{"compound": "BaTe2", "space_group": "I4/mcm", "system": "migration of the Ba interstitial, ion charge: 2, path: the easiest that leads in all three directions", "method": "r2SCAN+rVV10 on a learned potential's paths", "E_m (3D) [eV]": 1.01}
{"compound": "tetragonal PbTiO3", "system": "Pb diffusion via vacancies, ion charge: 2, path: the easiest that leads in all three directions", "method": "r2SCAN on a learned potential's paths", "E_m (3D) [eV]": 4.99}